Computed values

When Hg₂Zn₃S₂Te₃ (Imm2, #44) is calculated with PET-MAD-S 1.6 (machine-learned potential), the cell volume V is 545.1 Å³ and the number of formula units Z is 2.
We ran r2SCAN meta-GGA on LiS·H₂O (Immm, #71) and found that its unit-cell volume is 318.0 Å³, its number of formula units Z is 4 and its volume per atom is 15.90 Å³.